Simulation summary

When BaSrPbF6 (Imm2) (-2% [100] uniaxial strain) is calculated with HSE06, the calculated direct band gap is 6.782 eV, the strain energy is 1.785 meV per atom and the σ (uniaxial, tension positive) is -1.421 GPa.